- LaPdZnPb2 in #119: GGA-PBEsol V/N 24 Å³/atom